crystal; space group; functional; remark; result
monoclinic Y3In4Al2; C2/m, #12; LDA; -; conventional cell volume (Z = 2) 400.0 Å³
monoclinic Au2CdSiSe2STe; Cm, #8; LDA; doubtful: it relaxed to a cell whose proportions differ from the given one's by over 8%; "unit cell volume 382.0 Å³; number of formula units Z 2; volume per atom 23.88 Å³"
tetragonal CsNaSe; P4/nmm, #129; HSE06; -; cell volume V (6 atoms) 203.0 Å³
hexagonal Cu2InGaO4; P-6m2, #187; r2SCAN; -; "cell volume 196.3 Å³; number of formula units Z 2"
monoclinic SrMoSiO6; P2, #3; r2SCAN; -; "conventional cell volume 1092 Å³; number of atoms in the cell 72; volume per atom 15.16 Å³"
HfZrSn2As2; Ima2; SevenNet-l3i5 (machine-learned potential); -; "unit-cell volume 1010 Å³; number of atoms in the cell 48"
cubic Ti6In2O; Fm-3m, #225; r2SCAN; -; unit cell volume (36 atoms) 577.9 Å³
monoclinic Sr2Al3Ge; Cm, #8; r2SCAN; -; volume of the conventional unit cell (12 atoms) 301.7 Å³
Cu2SiSe4; I-42m; PBEsol; -; cell volume V (Z = 2) 295.1 Å³
tetragonal La8PdGe5; I-4, #82; r2SCAN; -; "volume of the unit cell (Z = 2) 819.8 Å³; volume per atom 29.28 Å³"
cubic Be5Pd; F-43m, #216; OFR2; -; unit cell volume (24 atoms) 213.3 Å³
Li3MoO3F3; R3; r2SCAN; -; "volume of the conventional unit cell (hexagonal axes) 305.1 Å³; number of atoms in the cell 30"
orthorhombic Ca6Ge5N2; Pmmn, #59; r2SCAN; -; "cell volume V (Z = 2) 562.9 Å³; volume per atom 21.65 Å³"
hexagonal RuNb2O7; P63/mmc, #194; r2SCAN+rVV10; -; "volume of the unit cell 201.0 Å³; number of atoms in the cell 20"
rhombohedral ordered Mg0.2Zn0.8S0.2Se0.8; R3m, #160; GAM; -; "cell volume (hexagonal axes) 735.4 Å³; number of atoms in the cell 30"
TiWAl2; P4/mmm; EAM (force field); -; cell volume V (4 atoms) 69.74 Å³
triclinic YNbPd2Se5; P-1, #2; r2SCAN+rVV10; -; "unit cell volume 1610 Å³; number of atoms in the cell 72"
monoclinic NaTiPO5; C2/c, #15; SevenNet-0+D3(BJ) (machine-learned potential); -; volume of the unit cell (32 atoms) 361.3 Å³
β-KSiH3; -; r2SCAN+rVV10; -; "volume of the unit cell 308.8 Å³; number of formula units Z 4; volume per atom 15.44 Å³"
ScCoB2; Amm2; HSE06; doubtful: it relaxed to a cell whose proportions differ from the given one's by over 8%; "cell volume V 93.08 Å³; number of formula units Z 2"
orthorhombic BiInO3; Pnma, #62; r2SCAN; -; "unit-cell volume 275.9 Å³; number of formula units Z 4"
trigonal CoNi3Au3In3; P3m1, #156; PBEsol; -; "unit cell volume 162.5 Å³; number of formula units Z 1"
hexagonal MoVSe4; P-6m2, #187; rev-vdW-DF2; -; "unit-cell volume 121.6 Å³; number of formula units Z 1"
rhombohedral MoCu4; R-3m, #166; PBEsol; -; "unit cell volume (hexagonal axes) 185.4 Å³; number of formula units Z 3; volume per atom 12.36 Å³"
B1 YAs; -; PBE; -; "unit cell volume 197.3 Å³; number of formula units Z 4; volume per atom 24.67 Å³"
hexagonal CsV3O6(SeO3)2; P63, #173; r2SCAN; -; "volume of the unit cell 515.5 Å³; number of atoms in the cell 36; volume per atom 14.32 Å³"
trigonal NiAuPb2; P-3m1, #164; HSE06; -; "cell volume V 86.94 Å³; number of atoms in the cell 4"
tetragonal Sr3La2Sb4; P41, #76; r2SCAN; -; unit-cell volume (36 atoms) 1275 Å³
orthorhombic MnO3Cl; Cmc21, #36; r2SCAN+D3(BJ); -; "cell volume V 336.2 Å³; number of formula units Z 4"
Hf9Mo4B; P63/mmc; r2SCAN; -; "unit cell volume 535.4 Å³; number of formula units Z 2"
monoclinic Cd3O2Cl2; P21/c, #14; r2SCAN; -; volume of the conventional unit cell (Z = 2) 259.3 Å³
RuHCl6; C2/m; r2SCAN+rVV10; -; unit-cell volume (16 atoms) 354.2 Å³